Calculated properties

When K<sub>2</sub>ZnSi<sub>2</sub>O<sub>6</sub> (C222<sub>1</sub>) is calculated with r2SCAN+rVV10, the formation energy is -2.61 eV per atom.
We ran r2SCAN+rVV10 on MgCdTeSe (Cc) and found that its square root of the per-axis mean-square displacement (MSD) of Mg at 298 K is 0.137 Å, its square root of the per-axis mean-square displacement (MSD) of Cd at 298 K is 0.147 Å, its square root of the per-axis mean-square displacement (MSD) of Te at 298 K is 0.128 Å and its square root of the per-axis mean-square displacement (MSD) of Se at 298 K is 0.125 Å.
We ran r2SCAN on Zr<sub>2</sub>CSb (R-3m) and found that its zirconium 4d occupation number per atom is 2.9, its carbon 2p occupation number per atom is 3.3, its normalized first moment of the occupied C 2p projected density of states about E<sub>F</sub> is -3.40 eV, its antimony 5s occupation number per atom is 1.6, its normalized first moment of the occupied Sb 5s projected density of states about E<sub>F</sub> is -9.86 eV and its antimony 5p occupation number per atom is 3.6.
When ditantalum pentoxide (C2/m) is calculated with r2SCAN+rVV10, the electron effective mass m<sub>e</sub>* along the c direction is 0.29 m0, the effective electron mass in the b direction is 0.39 m0 and the electron effective mass along [100] is 31 m0.
We ran r2SCAN on Hf<sub>5</sub>Zn (P4/mmm) and found that its unscreened intraband plasma energy is 4.14 eV, its minimum unscreened ħω_p over polarizations is 2.91 eV, its lowest bulk plasmon energy is 16.51 eV, its negative of the ratio of the real to the imaginary part of the permittivity at 633 nm is 0.05, its solar-weighted absorptance of an optically thick sample is 42 % and its visible transmittance T<sub>vis</sub> at a film thickness of 10 nm is 26 %.
When Os2Si (Cmcm) is calculated with r2SCAN, the net magnetic moment μ is 0.00 μB per atom.
When a (100) slab of Cu<sub>2</sub>SnSeS<sub>2</sub> (Cmc2<sub>1</sub>) (CuS-terminated, with SnSe beneath) is calculated with r2SCAN, the outward relaxation of surface S atoms relative to the slab center is 0.04 Å and the outward relaxation of surface Cu atoms relative to the slab center is -0.52 Å.
We ran HSE06 on SrLi<sub>2</sub>Pd (Cmcm) and found that its Debye temperature (elastic) is 226.6 K.
When BaNi<sub>3</sub> (R-3m) (ε_[0001] = +1%, uniaxial) is calculated with r2SCAN (remark: without LO-TO splitting), the highest optical phonon frequency at Γ is 265 cm-1.
When potassium iododichloride (Pnma) is calculated with r2SCAN+rVV10, the bulk elastic modulus is 16 GPa.
When LiZn<sub>14</sub>Pd<sub>4</sub>AlO<sub>20</sub> (P-42m) is calculated with r2SCAN, the formation energy is -1.52 eV per atom.
When Cs<sub>2</sub>H<sub>2</sub>Te (C2/c) is calculated with r2SCAN+rVV10, the absolute value of eQV_zz/h at the hydrogen nucleus is 0.214 MHz, the highest NQR transition frequency for H is 0.161 MHz, the principal EFG component V<sub>zz</sub> at the Te site is -0.75 ×10²¹ V/m² and the EFG asymmetry parameter η at the Te site is 0.23.
We ran r2SCAN+U on Y<sub>3</sub>VO<sub>6</sub> (R-3) and found that its E<sub>hull</sub> is 22 meV/atom and its theoretical density is 5.05 g/cm3.
We ran r2SCAN on Rb<sub>3</sub>GdF<sub>6</sub> (C2) and found that its mean net atomic charge of Rb from Bader analysis is 0.91 e, its mean net atomic charge of Gd from Bader analysis is 2.30 e and its mean net atomic charge of F from Bader analysis is -0.84 e.
We ran r2SCAN on Ba<sub>2</sub>PtZn<sub>6</sub>Al (R-3m) and found that its interband ε<sub>2</sub> averaged over 800–2500 nm is 41.
We ran r2SCAN+U+rVV10 on CuSeO3 (C2/m) and found that its E<sub>hull</sub> is 27 meV/atom and its theoretical density is 4.59 g/cm3.